Simulation summary

According to r²SCAN+rVV10, Cd2 Ge1 S4 (#121) has a formation energy from the elements of -0.6 eV/atom. At the r²SCAN level, In1 K2 Pd2 (#129) shows a formation energy from the elements of -0.3 eV/atom.